Al5Si (P-62m) / MACE-MPA-0 (machine-learned potential) / volume of the unit cell 95.20 Å³ / number of formula units Z 1 / volume per atom 15.87 Å³
cubic Zr8Sc19N26 (Fm-3m, No. 225) / DFT (r2SCAN) / volume of the unit cell (Z = 4) 2504 Å³ / volume per atom 11.81 Å³
orthorhombic PdCoNa4 (Fmmm, No. 69) / DFT (PBE) / volume of the unit cell (48 atoms) 1096 Å³
tetragonal Ru3Ti2 (I4/mmm, No. 139) / DFT (r2SCAN) / volume of the unit cell 143.4 Å³ / number of formula units Z 2 / volume per atom 14.34 Å³
LaTaO4 (Cmc21) / DFT (PBE) / volume of the unit cell (Z = 4) 337.4 Å³
Ta2O5 (I4/mmm) / MACE-MPA-0 (machine-learned potential) / volume of the unit cell 265.5 Å³ / number of formula units Z 2
hexagonal PdKCsSi2 (P-6m2, No. 187) / HSE12 / volume of the unit cell (Z = 1) 208.0 Å³
tetragonal AlB2P2As (I-4m2, No. 119) / DFT (PBE) / volume of the unit cell 184.0 Å³ / number of atoms in the cell 12